BaMg2CoGa (P4/mmm) by r²SCAN → ⟨q_Bader⟩(Ba) 0.98 e, ⟨q_Bader⟩(Mg) 1.19 e, ⟨q_Bader⟩(Co) -2.74 e, ⟨q_Bader⟩(Ga) -0.62 e
CeCd(PO4)2 (I-4m2) by r²SCAN → ⟨q_Bader⟩(Ce) 2.55 e, ⟨q_Bader⟩(Cd) 1.50 e, ⟨q_Bader⟩(P) 3.87 e, ⟨q_Bader⟩(O) -1.47 e
BaLuCuSe2S (Cmcm) by r²SCAN → atomic volume 24 A^3/atom
SrAg6Sn2 (P4/mmm) by HSE → calculated energy band gap 0.0 eV